Simulation summary

Y3AlC3 [Pmma] | r2SCAN with spin–orbit coupling (remark: The undoped crystal's own electrons and holes change the coefficient by 10 μV/K or more up to 10²¹ per cm³ at 300 K, up to 10²¹ at 600 K and up to 10²¹ at 900 K, and the second set's often at heavier doping and lower temperature too. Those values, of which some even have their sign reversed, hang on the overlap, and on giving electrons and holes the same relaxation time. r2SCAN can close a real gap. HSE06 gives these bands no gap) | intrinsic Saa(300 K) 3 μV K⁻¹ | intrinsic Saa(600 K) -2 μV K⁻¹ | intrinsic Saa(900 K) -10 μV K⁻¹ | thermopower S (undoped, b direction, 300 K) -1 μV K⁻¹ | thermopower S (undoped, b direction, 600 K) 1 μV K⁻¹